First-principles data

[r²SCAN+rVV10] La6TbSe8 (space group No. 225): cell volume = 1770 Å³, number of atoms in the cell = 60, volume per atom = 29.50 Å³
[DFT-r2SCAN] BiAuO2 (space group C2/c): unit cell volume (16 atoms) = 308.3 Å³
[B3LYP] L12 LuPt3 (space group No. 221): unit cell volume (4 atoms) = 70.16 Å³
[DFT (LDA)] CSe2 (space group No. 205): volume of the conventional unit cell (Z = 4) = 309.3 Å³
[DFT-r2SCAN] Cu3BiS4 (space group No. 121): unit cell volume (Z = 2) = 323.2 Å³, volume per atom = 20.20 Å³
[r²SCAN+U] RbTl2V3F12 (space group No. 166): cell volume (hexagonal axes, Z = 3) = 875.3 Å³, volume per atom = 16.21 Å³
[PET-OMat-S+D3(BJ) (machine-learned potential)] GeSn2N4 (space group No. 6): volume of the unit cell = 208.1 Å³, number of atoms in the cell = 14, volume per atom = 14.87 Å³
[r²SCAN+U] Li2CuRhF8 (space group Cmmm): cell volume = 263.8 Å³, number of formula units Z = 2